Simulation summary

PBE+U gives Ca₂CrNiO₅ (space group No. 46) a unit cell volume (Z = 4) of 460.1 Å³ and a volume per atom of 12.78 Å³.

SG4 gives Mg₅ZnTe₆ (space group No. 162) a unit cell volume (Z = 1) of 300.7 Å³.

r2SCAN meta-GGA predicts that Rb2TaNbO6 (space group Imm2) has a unit cell volume of 270.8 Å³ and a number of formula units Z of 2.

DFT (PBE) gives Ca₂ZrTiO₆ (space group No. 87) a unit cell volume of 248.8 Å³ and a number of formula units Z of 2.